Compound; Space group; System; Functional; Result
monoclinic trirutile CrTa2O6; -; -; r²SCAN+U; "closest Ta–O contact distance 1.95 Å; closest Cr–O contact distance 2.05 Å"
Mg2Te3O8; C2/c, #15; T = 300 K; DFT-r2SCAN; "lattice thermal conductivity along the a axis 3.4 W/(m·K); κ_L along b 2.8 W/(m·K); lattice thermal conductivity along the c axis 3.6 W/(m·K)"